Calculated properties

Rb2SnTe3 in P-1 by r2SCAN+rVV10 => hull distance 21 meV/atom, atomisation energy per atom 2.93 eV per atom, crystal density 4.38 g/cc, ΔE_f with SOC -0.825 eV per atom
Ni3S2 in R32 by r²SCAN => G 62.2 GPa, Young modulus 162 GPa, Poisson ratio 0.31, crystal density 6.07 g/cc, inverse volume compressibility 139 GPa, universal anisotropy factor A_U 0.15 [observed: density = 5.87 g/cm³]